DFT results

* ZrP₂S₈ in P4̄n2, #118: r2SCAN+rVV10 shifted to the HSE06 gap refractive index in the long-wavelength limit 2.32, optical permittivity ε_opt 5.39, index of refraction at 589 nm 2.46, Δn (long-wavelength limit) 0.109, birefringence at 589 nm 0.135, E_onset (direct absorption, α = 1/μm) 2.68 eV
* Rh₃Pt₄Cu₂ in C2/m, #12: r2SCAN Rh-4d N(E_F) per eV per Rh atom 1.81, Pt-5d N(E_F) per eV per Pt atom 0.89, Cu-3d N(E_F) per eV per Cu atom 0.39
* BaMg₅Al₂ in Immm, #71: r2SCAN d_NN(Mg–Al) 2.78 Å, d_NN(Ba–Al) 3.56 Å
* Rb₃NbF₈ in P6₃mc, #186: r2SCAN m*_DOS (electrons) 49 m₀, CB effective density of states at 300 K 8.7e+21 cm⁻³, E_CB2 − E_CB1 0.00 eV, m_h* 6.7 m₀, m_h* (DOS) 12 m₀, 300 K effective density of valence-band states N_V 1e+21 cm⁻³
* Ba2PdAu in P21/m: r2SCAN ħω_p (intraband, unscreened) 3.69 eV, minimum Drude plasma frequency over polarization directions 3.16 eV, energy of the lowest-lying plasmon 7.86 eV, α_s (opaque sample) 54 %, VLT (10 nm film) 39 %, hyperbolic bandwidth 0.00 eV
* CaMgBe2H8 in P-3: r2SCAN conduction-band effective mass 0.92 m₀
* Zr₅NO₂ in C2/c, #15, (1 0 0) slab, d_slab = 10.1 Å: r2SCAN mean nearest-neighbour distance 2.202 Å, extent of the slab's atomic coordinates along the surface normal 8.829 Å, shortest nearest-neighbor distance 2.135 Å
* Sr4YTi3O12 in Im-3m: r2SCAN Sr-site V_zz 2.01 ×10²¹ V/m², asymmetry parameter η of the Sr EFG tensor 0.00, abs(C_Q) for Sr 14.8 MHz, max. NQR freq. (Sr) 2.47 MHz, Y-site V_zz 0.00 ×10²¹ V/m², Ti-site V_zz -9.21 ×10²¹ V/m²
* BaTeO3 in P21/c: r2SCAN+rVV10 hole mass along an axis tilted 26° from [101] 4.4 m₀, effective mass of holes in the b direction 4.8 m₀, hole mass along an axis tilted 7° from [101̄] 21 m₀
* CrZr₃S₆ in R3̄, #148: r2SCAN product of resistivity and electron mean free path along the least favourable axis 394 ×10⁻¹⁶ Ω m²
* MgCuZn₃ in Cmcm, #63: r2SCAN cell volume per atom 15.4 Å^3/atom
* Ba2Zn2O2TeSe in P3m1: HSE06 + spin-orbit coupling S (undoped, 900 K) -268 uV/K
* ScTiCo₄Ga₆ in Amm2, #38: WC (remark: doubtful: the average over energy may be far from the value at the Fermi level itself, and can even change the other way) electronic DOS in a window of about ±0.4 eV centered on the Fermi energy 0.663 states/eV per atom
* LiZn₂ScSe₄ in I4̄2m, #121: HSE06 calculated minimum direct energy gap 3.238 eV
* Cu₂MgSiS₄ in I4̄2m, #121: r2SCAN+rVV10 pressure coefficient of the mean refractive index 3.32 10⁻³ per GPa, largest stress-optical coefficient 27.2 per TPa, maximum acousto-optic figure of merit M_2 for longitudinal waves 2.84 10⁻¹⁵ s³/kg, maximum Brillouin figure of merit n⁷p²/(ρv) 282.2 10⁻⁹ m² s/kg
* SrB₅O₇F₃ in Cmc2₁, #36, 300 K: r2SCAN phonon frequency at 50% of cumulative κ_lat (grain size 100 nm) 84 cm^-1, phonon frequency at 90% of cumulative κ_lat (grain size 100 nm) 571 cm^-1